Computed values

crystal, space group, method, result
Au2BiCs4P, No. 38, HSEsol, unit cell volume (Z = 2) 612.1 Å³
Ba2HfOS3, No. 71, vdW-DF-cx, unit cell volume (14 atoms) 333.5 Å³